Simulation summary

| compound | space group | system | theory | remark | result |
|---|---|---|---|---|---|
| Zn2Te3O8 | C2/c, no. 15 | N on the O site, site 8f at 0.24 0.52 0.46 | r2SCAN with HSE06 band edges | - | number of unpaired electrons in the +3 charge state 0.00; number of unpaired electrons in the +2 charge state 1; number of unpaired electrons in the +1 charge state 0.00; number of unpaired electrons in the -1 charge state 0.00 |
| Rh2ZnSe4 | Fd-3m, no. 227 | vacant Zn site | r2SCAN with HSE06 band edges | further charges may be stable | number of unpaired electrons in the +1 charge state 1; number of unpaired electrons in the 0 charge state 2; number of unpaired electrons in the -1 charge state 1; number of unpaired electrons in the -2 charge state 0.00 |
| Be2SnGeP4 | I-4 | O on P's site | r2SCAN with HSE06 band edges | - | number of unpaired electrons in the +1 charge state 0.00; number of unpaired electrons in the 0 charge state 1; number of unpaired electrons in the -1 charge state 0.00 |
| In5AgSe8 | P-42m, no. 111 | In-on-Se antisite defect, site 4n at 0.28 0.28 0.88 | r2SCAN+rVV10 with HSE06 band edges | - | number of unpaired electrons in the +2 charge state 1; number of unpaired electrons in the +1 charge state 0.00; number of unpaired electrons in the 0 charge state 1 |
| Sr5Ga6O14 | P21/c | Li on Sr's site, site 4e at 0.16 0.09 0.47 | r2SCAN with HSE06 band edges | further charges may be stable | number of unpaired electrons in the 0 charge state 1; number of unpaired electrons in the -1 charge state 0.00 |
| Si2(CN2)N2 | Aea2 | Ta on C's site | r2SCAN with HSE06 band edges | further charges may be stable | number of unpaired electrons in the +1 charge state 0.00; number of unpaired electrons in the 0 charge state 1; number of unpaired electrons in the -1 charge state 0.00; number of unpaired electrons in the -3 charge state 0.00 |
| MoCu2S4 | P-42m, no. 111 | F on the S site | r2SCAN+rVV10 with HSE06 band edges | - | number of unpaired electrons in the +1 charge state 0.00; number of unpaired electrons in the 0 charge state 1 |
| AgAsTeO6 | P-31c, no. 163 | As-on-Te antisite defect | r2SCAN with HSE06 band edges | further charges may be stable | number of unpaired electrons in the 0 charge state 1; number of unpaired electrons in the -1 charge state 0.00 |
| AlZn2CuSe4 | I-42m, no. 121 | N on the Se site | r2SCAN with HSE06 band edges | further charges may be stable | number of unpaired electrons in the 0 charge state 1; number of unpaired electrons in the -1 charge state 0.00 |
| AuAgCl4 | C2/c, no. 15 | F on the Cl site, site 8f at 0.12 0.02 0.41 | r2SCAN+rVV10 with HSE06 band edges | - | number of unpaired electrons in the +1 charge state 1; number of unpaired electrons in the 0 charge state 0.00 |
| BaGeF6 | R-3m, no. 166 | Ga on the Ge site | r2SCAN with HSE06 band edges | further charges may be stable | number of unpaired electrons in the 0 charge state 1; number of unpaired electrons in the -1 charge state 0.00 |
| La3CuSiS7 | P63 | V on Cu's site | r2SCAN with HSE06 band edges | further charges may be stable | number of unpaired electrons in the +3 charge state 1; number of unpaired electrons in the +2 charge state 2; number of unpaired electrons in the +1 charge state 3 |
| HgCu2SiTe3Se | Cm, no. 8 | Cr on the Cu site | r2SCAN+rVV10 with HSE06 band edges | further charges may be stable | number of unpaired electrons in the +1 charge state 4; number of unpaired electrons in the 0 charge state 5 |
| 2H-WSe2 | - | In on the W site | r2SCAN+rVV10 with HSE06 band edges | further charges may be stable | number of unpaired electrons in the 0 charge state 1 |
| beta-PbO | Pbcm, no. 57 | Li in an interstitial position | r2SCAN+rVV10 with HSE06 band edges | - | number of unpaired electrons in the +1 charge state 0.00; number of unpaired electrons in the 0 charge state 1 |
| MgN2H6Cl2 | C2/m, no. 12 | Al on the Mg site | r2SCAN+rVV10 with HSE06 band edges | The perfect crystal gains by a distortion that a defect or a carrier set off in another calculation, so it is probably unstable at 0 K, and these numbers are for the undistorted form | number of unpaired electrons in the +1 charge state 0.00; number of unpaired electrons in the 0 charge state 1; number of unpaired electrons in the -1 charge state 0.00 |
| Ba3ScCO3F7 | Cmcm, no. 63 | Mg on the Sc site | r2SCAN with HSE06 band edges | - | number of unpaired electrons in the 0 charge state 1; number of unpaired electrons in the -1 charge state 0.00 |
| Ag2Zn3F8 | C2/m | O on F's site, site 4i at 0.1 0 0.67 | r2SCAN with HSE06 band edges | further charges may be stable | number of unpaired electrons in the 0 charge state 1; number of unpaired electrons in the -1 charge state 0.00 |
| MgAs2 | I4122, no. 98 | Se on the As site | r2SCAN with HSE06 band edges | - | number of unpaired electrons in the +1 charge state 0.00; number of unpaired electrons in the 0 charge state 1; number of unpaired electrons in the -1 charge state 0.00 |
| Ca3BN3 | P4/mmm, no. 123 | Li on the Ca site, site 2h at 0.5 0.5 0.28 | r2SCAN with HSE06 band edges | further charges may be stable | number of unpaired electrons in the 0 charge state 1; number of unpaired electrons in the -1 charge state 0.00 |
| WMoS4 | P-3m1 | Mo vacancy | r2SCAN+rVV10 with HSE06 band edges | - | number of unpaired electrons in the 0 charge state 0.00; number of unpaired electrons in the -1 charge state 1; number of unpaired electrons in the -2 charge state 0.00 |
| orthorhombic Ba2SiO4 | - | Al on the Si site | r2SCAN with HSE06 band edges | further charges may be stable | number of unpaired electrons in the 0 charge state 1; number of unpaired electrons in the -1 charge state 0.00 |
| baddeleyite-type TiO2 | P21/c, no. 14 | C on the O site, site 4e at 0.05 0.74 0.54 | r2SCAN with HSE06 band edges | - | number of unpaired electrons in the +4 charge state 0.00; number of unpaired electrons in the +3 charge state 1; number of unpaired electrons in the +2 charge state 0.00; number of unpaired electrons in the -2 charge state 0.00 |
| SrRa2Se3 | P-3m1, no. 164 | N on the Se site, site 1b at 0 0 0.5 | r2SCAN+rVV10 with HSE06 band edges | - | number of unpaired electrons in the +2 charge state 1; number of unpaired electrons in the +1 charge state 0.00; number of unpaired electrons in the 0 charge state 1; number of unpaired electrons in the -1 charge state 0.00 |
| Ga2Sr3O6 | I4/mmm, no. 139 | Sr-on-Ga antisite defect | r2SCAN with HSE06 band edges | - | number of unpaired electrons in the +1 charge state 0.00; number of unpaired electrons in the 0 charge state 1; number of unpaired electrons in the -1 charge state 0.00 |
| Al2MgSiN4 | I-42m, no. 121 | vacant Mg site | r2SCAN with HSE06 band edges | further charges may be stable | number of unpaired electrons in the -1 charge state 1; number of unpaired electrons in the -2 charge state 0.00 |
| Rh2HgSe4 | Fd-3m, no. 227 | vacant Hg site | r2SCAN with HSE06 band edges | further charges may be stable | number of unpaired electrons in the -1 charge state 1; number of unpaired electrons in the -2 charge state 0.00 |
| zircon-type VYO4 | - | Si on the vanadium site | r2SCAN with HSE06 band edges | further charges may be stable | number of unpaired electrons in the 0 charge state 1; number of unpaired electrons in the -1 charge state 0.00 |
| ordered Mg0.25Hg0.25Zn0.5Se | I-42m, no. 121 | vacant Hg site | r2SCAN+rVV10 with HSE06 band edges | further charges may be stable | number of unpaired electrons in the +2 charge state 0.00; number of unpaired electrons in the -1 charge state 1; number of unpaired electrons in the -2 charge state 0.00 |
| BiGaPt2Zr2 | I-42d, no. 122 | vacant Ga site | r2SCAN with HSE06 band edges | further charges may be stable | number of unpaired electrons in the 0 charge state 3; number of unpaired electrons in the -1 charge state 2; number of unpaired electrons in the -2 charge state 1; number of unpaired electrons in the -3 charge state 0.00 |
| FePS | P21/c, no. 14 | Br on the S site | r2SCAN with HSE06 band edges | - | number of unpaired electrons in the +1 charge state 0.00; number of unpaired electrons in the 0 charge state 1 |
| Nb2S9 | P-1 | P on S's site, site 2i at 0.01 0.58 0.79 | r2SCAN+rVV10 with HSE06 band edges | - | number of unpaired electrons in the 0 charge state 1; number of unpaired electrons in the -1 charge state 0.00 |